At the SevenNet-l3i5+D3(BJ) (machine-learned potential) level, I4LaO4Y3 [I4mm] shows a conventional cell volume of 580.1 Å³ and a number of atoms in the cell of 24.
According to mBEEF, CaO6SiTe [P-6c2] has a cell volume (Z = 2) of 217.4 Å³ and a volume per atom of 12.08 Å³.
At the CHGNet 0.3.0 (machine-learned potential) level, AlInPSb [R3m] (remark: doubtful: it relaxed to a cell whose proportions differ from the given one's by over 8%) shows a volume of the conventional unit cell (hexagonal axes) of 317.4 Å³ and a number of formula units Z of 3.
At the DFT (r2SCAN) level, Ge2Mo3SiTa3 [P-62m] shows a volume of the unit cell (9 atoms) of 140.5 Å³ and a volume per atom of 15.61 Å³.
At the DFT (PBE) level, As2S6TiTl2 [P-3] shows a unit cell volume of 280.1 Å³ and a number of formula units Z of 1.
At the DFT (r2SCAN) level, AsOSrZn [P-3m1] shows a volume of the unit cell (8 atoms) of 157.1 Å³.
At the PW91 level, vacancy-ordered double perovskite cesium hexachlorostannate shows a unit cell volume (36 atoms) of 1226 Å³.
At the PET-OMAD-S (machine-learned potential) level, Ag2Zn2In2TeSe5 [P1] shows a volume of the conventional unit cell of 317.9 Å³ and a number of atoms in the cell of 12.